[MACE-MPA-0 (machine-learned potential)] Hf2ZrSiO8 (space group R3m, #160): unit cell volume (hexagonal axes, Z = 3) = 370.4 Å³
[r2SCAN+U] bismuth indate (space group R3c, #161): unit cell volume (hexagonal axes, Z = 6) = 434.7 Å³
[N12] MgZn5SSe5 (space group Cm): conventional cell volume (Z = 2) = 520.6 Å³, volume per atom = 21.69 Å³
[r2SCAN+rVV10] Tl3La2PuS6 (space group C2/m, #12): unit cell volume = 676.6 Å³, number of atoms in the cell = 24
[PET-MAD-S 1.6 (machine-learned potential)] La3PAs2 (space group Immm): cell volume V (12 atoms) = 341.8 Å³
[r2SCAN meta-GGA] Nd2SmPa3O12 (space group P-3m1, #164): unit cell volume = 245.9 Å³, number of atoms in the cell = 18
[r2SCAN+rVV10] YMgPTe (space group Pnma, #62): cell volume = 393.6 Å³, number of atoms in the cell = 16
[HISS+SOC] MgTa2Ti (space group P4/mmm, #123): volume of the unit cell = 73.80 Å³, number of atoms in the cell = 4, volume per atom = 18.45 Å³
[r2SCAN meta-GGA] V7N9 (space group P-31m, #162): unit-cell volume = 148.6 Å³, number of atoms in the cell = 16
[r2SCAN+rVV10] WAu4 (space group I4/m, #87): unit cell volume = 167.5 Å³, number of formula units Z = 2
[r2SCAN+rVV10] As2SbTe3 (space group P-3m1): cell volume = 343.3 Å³, number of formula units Z = 2
[HSE06 hybrid DFT] NiSc2O (space group R3m, #160): unit-cell volume (hexagonal axes) = 166.3 Å³, number of atoms in the cell = 12